Task: estimate the r2SCAN shifted to the HSE06 gap result for MnBaLiS3 in P2_1/m.
Answer: long-wavelength index of refraction 2.56, electronic dielectric constant 6.53, index of refraction at 589 nm 2.45, static electronic birefringence 0.524, optical birefringence at 589 nm 0.405 and E_onset (direct absorption, α = 1/μm) 1.32 eV